At the r2SCAN meta-GGA level, LiNbB₂O₆ in #4 shows a total magnetic moment per formula unit of 0.00 μ_B. According to DFT (PBEsol), Sc2CoGa in P4/mmm (remark: other calculations of this phase find no net moment) has a total magnetic moment per formula unit of 0.53 μ_B.